Computed values

We ran r2SCAN+rVV10 on a-Si0.51B0.49O1.75 (remark: a learned potential made the glass; the cells have voids) and found that its electronic dielectric constant is 2.11 and its static dielectric constant is 3.52.